Simulation summary

Within r2SCAN, strontium cyanate (R3c) is found to have a valence-band separation E<sub>v1</sub> − E<sub>v2</sub> of 0.00 eV.
Al<sub>2</sub>TeS<sub>2</sub> (I4<sub>1</sub>md) was studied in r²SCAN+rVV10, where its valence-band separation E<sub>v1</sub> − E<sub>v2</sub> equals 0.02 eV.
Within r2SCAN, La(CO3)F (P-62m) is found to have a valence-band separation E<sub>v1</sub> − E<sub>v2</sub> of 0.00 eV.
Within r²SCAN+rVV10, C<sub>10</sub>H<sub>10</sub>ClN<sub>3</sub>O<sub>2</sub>S (Cc) is found to have a valence-band separation E<sub>v1</sub> − E<sub>v2</sub> of 0.01 eV.
Within r²SCAN+rVV10, SrCa2Bi2 (P-3m1) is found to have a valence-band separation E<sub>v1</sub> − E<sub>v2</sub> of 0.36 eV.
K<sub>5</sub>AuO<sub>2</sub>Te (P4/mmm) was studied in r²SCAN+rVV10, where its valence-band separation E<sub>v1</sub> − E<sub>v2</sub> equals 0.00 eV.
Within r²SCAN+rVV10, C8H5NOS2 (Pna21) is found to have a valence-band separation E<sub>v1</sub> − E<sub>v2</sub> of 0.00 eV.
Within r2SCAN, BaSrYBiO<sub>6</sub> (P222) is found to have a valence-band separation E<sub>v1</sub> − E<sub>v2</sub> of 0.00 eV.
Within r2SCAN, Sr2SmNbO6 (P21/c) is found to have a valence-band separation E<sub>v1</sub> − E<sub>v2</sub> of 0.00 eV.
Na<sub>3</sub>Ca<sub>3</sub>AlP<sub>4</sub> (P6<sub>3</sub>mc) was studied in r2SCAN, where its valence-band separation E<sub>v1</sub> − E<sub>v2</sub> equals 0.19 eV.
C<sub>14</sub>H<sub>14</sub>O<sub>4</sub> (P-1) was studied in r²SCAN+rVV10, where its valence-band separation E<sub>v1</sub> − E<sub>v2</sub> equals 0.22 eV.
Within r2SCAN, Rb<sub>2</sub>Li<sub>2</sub>HfO<sub>4</sub> (C2/m) is found to have a valence-band separation E<sub>v1</sub> − E<sub>v2</sub> of 0.06 eV.
Ca<sub>4</sub>GaNbO<sub>8</sub> (P2<sub>1</sub>/c) was studied in r2SCAN, where its valence-band separation E<sub>v1</sub> − E<sub>v2</sub> equals 0.00 eV.
Sr<sub>2</sub>HIO<sub>6</sub> (P1) was studied in r2SCAN, where its valence-band separation E<sub>v1</sub> − E<sub>v2</sub> equals 0.13 eV.
LaBi<sub>3</sub>Te<sub>6</sub> (P2<sub>1</sub>/m) was studied in r²SCAN+rVV10, where its valence-band separation E<sub>v1</sub> − E<sub>v2</sub> equals 0.18 eV.
Within r²SCAN+rVV10, K<sub>2</sub>Bi<sub>2</sub>SnSe<sub>6</sub> (P-31m) is found to have a valence-band separation E<sub>v1</sub> − E<sub>v2</sub> of 0.33 eV.